crystal, symmetry, method, remark, result
BaCuCm2O5, P4/mbm, r2SCAN+U, -, E above hull 0.0 meV per atom; ρ 9.98 g/cc; total magnetic moment 0.00 μB per formula unit; ΔE_f with SOC -2.857 eV atom⁻¹
Cs3PrHo2S6, C2/m, r2SCAN+rVV10, 4f levels left out, E above hull 8 meV per atom; ρ 5.02 g/cc
CeAc2NiO6, C2/m, r2SCAN+U, -, E above hull 92 meV per atom; ρ 8.41 g/cc
TlCeAlSe4, P21/m, r2SCAN+rVV10, -, E above hull 87 meV per atom; cohesion energy 4.27 eV atom⁻¹; ρ 5.94 g/cc; ΔE_f with SOC -1.214 eV atom⁻¹
TlSr2TaO6, P21/c, r²SCAN, -, E above hull 0.0 meV per atom; cohesion energy 5.74 eV atom⁻¹; ρ 7.79 g/cc; ΔE_f with SOC -2.666 eV atom⁻¹
KBi3O4Br2, Amm2, r²SCAN, -, E above hull 8 meV per atom; cohesion energy 3.61 eV atom⁻¹; ρ 7.09 g/cc; ΔE_f with SOC -1.309 eV atom⁻¹
Tl3Ce3PaS8, R-3m, r2SCAN+rVV10, -, E above hull 49 meV per atom; cohesion energy 5.14 eV atom⁻¹; ρ 5.66 g/cc; ΔE_f with SOC -1.666 eV atom⁻¹
C3H6NNaO4, P21/c, r2SCAN+rVV10, -, E above hull 217 meV per atom; cohesion energy 4.39 eV atom⁻¹; ρ 1.87 g/cc